Simulation summary

| compound | symmetry | method | result |
|---|---|---|---|
| Ti2CrPd | P4/mmm | r²SCAN+SOC | orbital moment of Ti for c-axis magnetisation 0.000 μB; orbital moment of Cr for c-axis magnetisation -0.006 μB; orbital magnetic moment of titanium with spins along the a axis -0.003 μB |
| CoGaV | P-62m, No. 189 | r²SCAN+SOC | orbital moment of V for c-axis magnetisation -0.011 μB; orbital magnetic moment of vanadium with spins along the a axis -0.008 μB |
| AlCoGaIr | P4mm, No. 99 | r²SCAN+SOC | orbital moment of Co for c-axis magnetisation 0.022 μB |
| CoCrIr6 | P4/mmm, No. 123 | r²SCAN+SOC | orbital moment of Co for c-axis magnetisation 0.093 μB; orbital moment μ_L of Cr with magnetisation parallel to [110] 0.055 μB |
| AgCrF4 | Cmmm | r²SCAN+SOC | Cr orbital moment for magnetization along the b axis -0.030 μB; orbital magnetic moment of chromium with spins along the a axis -0.029 μB |
| Fe3Ti4V | P4/mmm, No. 123 | r²SCAN+SOC | orbital moment of V for c-axis magnetisation -0.019 μB; orbital magnetic moment of vanadium with spins along the a axis -0.019 μB |
| CoPdTi | C2/m, No. 12 | r²SCAN+SOC | Ti orbital moment for magnetization along the b axis -0.008 μB; Co orbital moment for magnetization along the b axis 0.056 μB; Pd orbital moment for magnetization along the b axis 0.006 μB |
| PdRh2V | P4/mmm, No. 123 | r²SCAN+SOC | orbital moment of V for c-axis magnetisation -0.006 μB; orbital magnetic moment of vanadium with spins along the a axis -0.009 μB |
| Ga2Hf2Mn | C2/m, No. 12 | r²SCAN+SOC | orbital moment μ_L of Mn with magnetisation parallel to [302] -0.017 μB; Mn orbital moment for magnetization along the b axis -0.017 μB |
| CoFe3Mo2 | P6_3/mmc, No. 194 | r²SCAN+SOC | orbital moment of Mo for c-axis magnetisation 0.002 μB; orbital moment of Fe for c-axis magnetisation 0.050 μB; orbital moment of Co for c-axis magnetisation 0.099 μB; orbital magnetic moment of molybdenum with spins along the a axis 0.005 μB; orbital magnetic moment of iron with spins along the a axis 0.060 μB; orbital magnetic moment of cobalt with spins along the a axis 0.085 μB |
| MnNiRh6 | P4/mmm, No. 123 | r²SCAN+SOC | orbital moment of Ni for c-axis magnetisation 0.055 μB; orbital magnetic moment of nickel with spins along the a axis 0.057 μB |
| Co2FeNSn | P4/mmm, No. 123 | r²SCAN+SOC | orbital magnetic moment of cobalt with spins along the a axis 0.041 μB; orbital magnetic moment of nitrogen with spins along the a axis -0.001 μB |
| Fe3Ir | P6_3/mmc, No. 194 | r²SCAN+SOC | Fe orbital moment for magnetization along the b axis 0.079 μB; orbital moment of Fe for c-axis magnetisation 0.096 μB |
| VWSe2S2 | P-6m2 | r²SCAN+SOC | orbital moment of V for c-axis magnetisation -0.007 μB; orbital moment of Se for c-axis magnetisation 0.001 μB; orbital magnetic moment of vanadium with spins along the a axis 0.008 μB; orbital magnetic moment of selenium with spins along the a axis 0.002 μB |
| BaCuMnTe3 | Cmcm | r²SCAN+SOC | orbital moment of Cu for c-axis magnetisation -0.004 μB; orbital moment of Mn for c-axis magnetisation 0.037 μB; Cu orbital moment for magnetization along the b axis -0.008 μB |
| CoMnRhTi | F-43m, No. 216 | r²SCAN+SOC | orbital magnetic moment of titanium with spins along the a axis -0.010 μB; orbital magnetic moment of manganese with spins along the a axis 0.008 μB; orbital magnetic moment of cobalt with spins along the a axis 0.041 μB; orbital magnetic moment of rhodium with spins along the a axis 0.020 μB |
| C1b MnRhSb | - | r²SCAN+SOC | orbital magnetic moment of manganese with spins along the a axis 0.015 μB; orbital magnetic moment of rhodium with spins along the a axis 0.028 μB |
| Na3Cu2SbO6 | C2/m | r²SCAN+SOC | orbital moment of Cu with magnetisation in the [−0.14 1 −0.13] direction 0.027 μB; orbital moment of Cu with magnetisation in the [1 0.06 0.85] direction 0.027 μB |
| CrO4ScZn | Imma, No. 74 | r²SCAN+SOC | Cr orbital moment for magnetization along the b axis -0.025 μB; orbital moment of Cr for c-axis magnetisation -0.025 μB |
| FeMo2W | Cmmm, No. 65 | r²SCAN+SOC | orbital magnetic moment of iron with spins along the a axis 0.080 μB; orbital moment of Mo for c-axis magnetisation 0.002 μB |
| CCo2CrGa | P4/mmm, No. 123 | r²SCAN+SOC | orbital moment of C for c-axis magnetisation -0.003 μB; orbital magnetic moment of cobalt with spins along the a axis 0.044 μB; orbital magnetic moment of carbon with spins along the a axis 0.001 μB |